Simulation summary

## CaMnO3 (space group Pnma)
r2SCAN results
remark: not the ground state
unit-cell volume: 207.4 Å³
number of formula units Z: 4